Simulation summary

Compound & Space group & Theory & Result \\
\hline
Ba2La2Cu2Fe2O11 & P4mm & HSE & max abs(m) in Fe atomic spheres 3.83 μ_B; max abs(m) in Cu atomic spheres 0.91 μ_B; max abs(m) in O atomic spheres 0.11 μ_B \\
ScZr5N6 & C2/m & r²SCAN & ρ_calc 6.79 g/cm^3; energy above the lowest-energy combination of other phases 7 meV/atom; atomisation energy per atom 7.10 eV/atom; total density of states (TDOS) at E_F 0.28 per eV per atom \\